CaYIn6 [P4/mmm] / DFT (r2SCAN) / Y 4d orbital occupancy per atom: 2.3 / centroid of the occupied Y 4d PDOS (E_F = 0): -2.21 eV / In 5s orbital occupancy per atom: 1.2 / centroid of the occupied In 5s PDOS (E_F = 0): -5.34 eV / In 5p orbital occupancy per atom: 2.1 / centroid of the occupied In 5p PDOS (E_F = 0): -2.95 eV
Ag3ReBr7 [Cm] / r2SCAN+rVV10 / Ag 4d orbital occupancy per atom: 9.9 / band center ε_4d − E_VBM of occupied Ag states: -2.57 eV / Re 5d orbital occupancy per atom: 5.2 / band center ε_5d − E_VBM of occupied Re states: -3.01 eV / Br 4p orbital occupancy per atom: 5.4 / band center ε_4p − E_VBM of occupied Br states: -2.78 eV
TlPaOS2 [P4/mmm] / DFT (r2SCAN) / Pa 5f orbital occupancy per atom: 1.6 / band center ε_5f − E_VBM of occupied Pa states: -2.29 eV / O 2p orbital occupancy per atom: 4.4 / band center ε_2p − E_VBM of occupied O states: -3.84 eV / S 3p orbital occupancy per atom: 4.5 / band center ε_3p − E_VBM of occupied S states: -1.62 eV
In4Sn3O12 [P1] / DFT (r2SCAN) / Sn 5p orbital occupancy per atom: 0.9 / band center ε_5p − E_VBM of occupied Sn states: -3.47 eV / O 2p orbital occupancy per atom: 5.0 / band center ε_2p − E_VBM of occupied O states: -2.05 eV
HfTi2As [Cmcm] / DFT (r2SCAN) / As 4p orbital occupancy per atom: 3.8 / centroid of the occupied As 4p PDOS (E_F = 0): -4.29 eV
C16H12CdN6S4 [P21/c] / r2SCAN+rVV10 / H 1s orbital occupancy per atom: 0.6 / band center ε_1s − E_VBM of occupied H states: -6.83 eV / S 3p orbital occupancy per atom: 4.3 / band center ε_3p − E_VBM of occupied S states: -1.94 eV
Zr3CoAl3Ge2 [P-62m] / DFT (r2SCAN) / Zr 4d orbital occupancy per atom: 3.2 / centroid of the occupied Zr 4d PDOS (E_F = 0): -2.52 eV / Co 3d orbital occupancy per atom: 7.9 / centroid of the occupied Co 3d PDOS (E_F = 0): -2.26 eV / Al 3p orbital occupancy per atom: 2.2 / centroid of the occupied Al 3p PDOS (E_F = 0): -3.96 eV
MnNb3Te6 [P6322] / r2SCAN+rVV10 / Mn 3d orbital occupancy per atom: 5.5 / centroid of the occupied Mn 3d PDOS (E_F = 0): -3.53 eV / Nb 4d orbital occupancy per atom: 4.4 / centroid of the occupied Nb 4d PDOS (E_F = 0): -2.26 eV / Te 5s orbital occupancy per atom: 1.7 / centroid of the occupied Te 5s PDOS (E_F = 0): -11.58 eV